Formula; Symmetry; Functional; Result
YCl3; P63/m; DFT-PBE; "volume of the unit cell 249.5 Å³; number of formula units Z 2; volume per atom 31.19 Å³"
Bi12GeO20; I23; revPBE; volume of the unit cell (66 atoms) 1145 Å³
GeSc2SeTe3; Imm2; PET-OMAD-S (machine-learned potential); "volume of the unit cell 372.3 Å³; number of atoms in the cell 14"
rhombohedral InGa4Al3Sb8; R3m, no. 160; DFT-r2SCAN; "volume of the unit cell (hexagonal axes, 48 atoms) 1433 Å³; volume per atom 29.85 Å³"
monoclinic Cs2RbTaS2Se2; P2, no. 3; PET-OMat-S (machine-learned potential); volume of the unit cell (Z = 2) 631.5 Å³
hexagonal Co3Ge2; P-6m2, no. 187; PET-OMat-S (machine-learned potential); volume of the unit cell (5 atoms) 65.02 Å³
monoclinic K3SiTe3; C2/m, no. 12; SevenNet-0 (machine-learned potential); "volume of the unit cell 1096 Å³; number of formula units Z 4"
Ir2CuZn; P4mm; DFT-PBEsol; volume of the unit cell (4 atoms) 53.09 Å³
TiAg; I41/amd; EAM (force field); "volume of the unit cell 141.7 Å³; number of formula units Z 4"
L12-ordered NiPd3; -; rev-vdW-DF2; "volume of the unit cell 55.94 Å³; number of formula units Z 1"
hexagonal CaFe2In3Al6; P6/mmm, no. 191; DFT-PBE; "volume of the unit cell 243.7 Å³; number of atoms in the cell 12"
trigonal Mo3ReS6Se2; P3m1, no. 156; PBE+D3(BJ); volume of the unit cell (12 atoms) 211.6 Å³
tetragonal Rb2LiFeAs2; P-4m2, no. 115; r²SCAN+rVV10; "volume of the unit cell 150.1 Å³; number of atoms in the cell 6"
orthorhombic NaTmF4; Cmcm, no. 63; DFT-r2SCAN; volume of the unit cell (24 atoms) 289.7 Å³
hexagonal Zr3Nb2Ge3; P6_3/mcm, no. 193; DFT-r2SCAN; volume of the unit cell (16 atoms) 297.6 Å³
Nb2TiCN2; I4/mmm; PET-OMat-S (machine-learned potential); volume of the unit cell (12 atoms) 130.7 Å³
hexagonal SrTiB4; P6/mmm, no. 191; SOGGA; volume of the unit cell (6 atoms) 63.77 Å³
tetragonal ordered Sn0.5Ge0.0625Si0.4375; P-4, no. 81; DFT-r2SCAN; "volume of the unit cell 433.5 Å³; number of atoms in the cell 16; volume per atom 27.09 Å³"
tetragonal CuRhO2; I4_1/amd, no. 141; PET-OMat-S (machine-learned potential); "volume of the unit cell 346.3 Å³; number of atoms in the cell 32"
tetragonal Ag2GaO4; I4_1/a, no. 88; DFT-r2SCAN; volume of the unit cell (Z = 4) 322.1 Å³
tetragonal YAgPd4Bi2; P4/mmm, no. 123; PET-MAD-S 1.6 (machine-learned potential); "volume of the unit cell 156.8 Å³; number of atoms in the cell 8; volume per atom 19.60 Å³"
rhombohedral AgFe5O8; R-3m, no. 166; r²SCAN+U; "volume of the unit cell (hexagonal axes, Z = 3) 469.1 Å³; volume per atom 11.17 Å³"
tetragonal Pb3HgO4; P4/mmm, no. 123; r²SCAN+rVV10; "volume of the unit cell 135.0 Å³; number of formula units Z 1"
Zn3Zr2TiN6; P31m; r²SCANh; "volume of the unit cell (Z = 1) 140.5 Å³; volume per atom 11.71 Å³"